DFT results

HfZrTiMnAl₃ (P3m1) by SevenNet-l3i5 (machine-learned potential) => conventional cell volume 122.4 Å³, number of atoms in the cell 7, volume per atom 17.49 Å³
Ti₄PtAg (P4/mmm) by HSE06 => conventional cell volume (Z = 1) 99.31 Å³
TaVSn (Imma) by LDA => conventional cell volume (Z = 4) 201.0 Å³
Pb₂Sb₂O₄ICl (Amm2) by r2SCAN => conventional cell volume 418.9 Å³, number of atoms in the cell 20
SnGeS₃Se (P3m1) by PBE+D3(BJ) => conventional cell volume 129.7 Å³, number of atoms in the cell 6
Ta₅Cu (Cmmm) by MACE-MPA-0 (machine-learned potential) => conventional cell volume (12 atoms) 206.7 Å³, volume per atom 17.23 Å³
Ba₄YCo₃O₁₂ (Cm) by r2SCAN+U => conventional cell volume (40 atoms) 542.0 Å³
Pb₇C₃Ge₄ (R3m) by PBE => conventional cell volume (hexagonal axes, Z = 3) 1137 Å³
BaMg₂AuZn (I4mm) by PBEsol => conventional cell volume (10 atoms) 247.0 Å³
Na₂AgCl₃ (Immm) by r2SCAN+rVV10 => conventional cell volume 255.3 Å³, number of formula units Z 2
AgBiS (Pnma) by PET-OMat-S (machine-learned potential) => conventional cell volume (Z = 4) 348.2 Å³
Zn3VO5 (Pmn21) by r2SCAN+U+rVV10 => conventional cell volume 927.4 Å³, number of formula units Z 8
Co₃ZnAl₂ (P4/mmm) by r2SCAN => conventional cell volume 67.71 Å³, number of formula units Z 1
purple plague (gold dialuminide) by SevenNet-l3i5 (machine-learned potential) => conventional cell volume (12 atoms) 222.8 Å³, volume per atom 18.57 Å³
LaRu₂Cd₂B (P4/mmm) by PBEsol => conventional cell volume 107.5 Å³, number of formula units Z 1
SrCaSn₄O₁₀ (P1) by MACE-MPA-0 (machine-learned potential) => conventional cell volume 223.7 Å³, number of formula units Z 1
Ta (Im-3m) by optB88-vdW => conventional cell volume (2 atoms) 36.22 Å³
cubic spinel trigermanium tetranitride by PBE => conventional cell volume 574.6 Å³, number of formula units Z 8
Sm₃Hg₅ (Cmcm) by PBEsol => conventional cell volume 787.8 Å³, number of atoms in the cell 32
Hf₂TiO₆ (P-1) by r2SCAN => conventional cell volume 237.1 Å³, number of atoms in the cell 18
Ca₃LaPt₄ (P4/mmm) by r2SCAN => conventional cell volume (Z = 1) 174.0 Å³
Ba₂CaRh (Immm) by r2SCAN => conventional cell volume 346.4 Å³, number of atoms in the cell 8
VSbO5 (C2/c) by r2SCANh => conventional cell volume (28 atoms) 399.3 Å³
Al₃GaSbAs₃ (R3m) by PBEsol => conventional cell volume (hexagonal axes) 584.8 Å³, number of atoms in the cell 24, volume per atom 24.37 Å³